Calculated properties

## L10 NiPt [P4/mmm, #123]
revPBE results
cell volume V (Z = 1): 27.37 Å³

## RbCuO [I4/mmm]
DFT (PBEsol) results
unit cell volume (24 atoms): 512.0 Å³